Within DFT-HSE06, Na$_\text{Al}$ in amorphous Al$_{2}$O$_{3}$ (site-to-site average) (remark: this method missed its lab check; a learned potential made the glass) is found to have a vertical level above valence band (charge -1 to -2) of 3.67 eV and a vertical level below conduction band (charge -1 to -2) of 1.79 eV.